{"formula": "BZO", "sg": "Imma, No. 74", "xc": "rigid-ion Morse (force field)", "remark": "doubtful", "unit cell volume [Å³]": 295.5, "number of formula units Z": 4}
{"formula": "ZrTi2Ni3PdAs4", "sg": "Pm, No. 6", "xc": "r2SCAN", "unit cell volume (Z = 1) [Å³]": 171.8}
{"formula": "NbTiC2", "sg": "Pmmn, No. 59", "xc": "SG4", "unit cell volume [Å³]": 83.56, "number of formula units Z": 2}
{"formula": "Zr5Cd4SnB8", "sg": "R3m", "xc": "r2SCAN", "unit cell volume (hexagonal axes, Z = 3) [Å³]": 770.0}
{"formula": "IrNi", "sg": "Pmmn, No. 59", "xc": "r2SCAN", "unit cell volume [Å³]": 50.36, "number of formula units Z": 2}
{"formula": "AlCl3", "sg": "C2/m", "xc": "r²SCAN+rVV10", "unit cell volume [Å³]": 448.3, "number of formula units Z": 4, "volume per atom [Å³]": 28.02}
{"formula": "BaCa3Pd", "sg": "Pm-3m, No. 221", "xc": "WC", "unit cell volume [Å³]": 180.6, "number of formula units Z": 1, "volume per atom [Å³]": 36.11}
{"formula": "Ta6V3Co3C2", "sg": "Imm2, No. 44", "xc": "PBE", "unit cell volume [Å³]": 762.2, "number of formula units Z": 4}
{"formula": "ScLaPt2Al2", "sg": "P-3m1, No. 164", "xc": "HSE06", "unit cell volume [Å³]": 120.9, "number of formula units Z": 1, "volume per atom [Å³]": 20.14}
{"formula": "Zn4HgSTe4", "sg": "R3m, No. 160", "xc": "PBEsol", "unit cell volume (hexagonal axes) [Å³]": 820.3, "number of formula units Z": 3}
{"formula": "La4Al2O", "sg": "I4/mmm, No. 139", "xc": "PBEsol", "unit cell volume (Z = 2) [Å³]": 383.0, "volume per atom [Å³]": 27.35}
{"formula": "Pb6S5Se", "sg": "P-3m1", "xc": "r2SCAN", "unit cell volume [Å³]": 325.3, "number of formula units Z": 1}
{"formula": "NbOsSb", "sg": "F-43m, No. 216", "xc": "PBE", "unit cell volume (12 atoms) [Å³]": 241.7}
{"formula": "Fe6Ge2B", "sg": "P-62m, No. 189", "xc": "r2SCAN", "unit cell volume (9 atoms) [Å³]": 102.4, "volume per atom [Å³]": 11.38}
{"formula": "hafnium monoboride", "sg": "Cmcm, No. 63", "xc": "PBEsol", "unit cell volume (8 atoms) [Å³]": 101.4}
{"formula": "Mg2ZrTiO6", "sg": "I4/m", "xc": "PBE+U", "unit cell volume (20 atoms) [Å³]": 234.0}
{"formula": "TiAl4", "sg": "I4/m", "xc": "PBEsol", "unit cell volume [Å³]": 158.6, "number of formula units Z": 2}
{"formula": "CsBaPuBr6", "sg": "P-31c, No. 163", "xc": "r²SCAN+U", "unit cell volume (Z = 2) [Å³]": 844.0}
{"formula": "Fr2SeS2", "sg": "Cmc2_1, No. 36", "xc": "PET-MAD-S 1.6+D3(BJ) (machine-learned potential)", "unit cell volume [Å³]": 730.8, "number of formula units Z": 4, "volume per atom [Å³]": 36.54}
{"formula": "PdAlSn", "sg": "F-43m, No. 216", "xc": "rev-vdW-DF2", "unit cell volume (12 atoms) [Å³]": 237.4, "volume per atom [Å³]": 19.79}
{"formula": "rhombohedral bismuth", "xc": "MACE-MPA-0 (machine-learned potential)", "unit cell volume (hexagonal axes) [Å³]": 221.8, "number of atoms in the cell": 6}
{"formula": "monoclinic Berthollet's salt", "sg": "P2_1/m, No. 11", "xc": "PET-OMat (a learned potential that was trained on PBE), at its own relaxed structure and not DFT's", "unit cell volume [Å³]": 187.7, "number of atoms in the cell": 10}
{"formula": "C4H10S", "sg": "P1, No. 1", "xc": "rVV10", "unit cell volume (Z = 2) [Å³]": 269.5}
{"formula": "Y6PtO12", "sg": "R-3, No. 148", "xc": "r2SCAN", "unit cell volume (hexagonal axes, Z = 3) [Å³]": 770.1}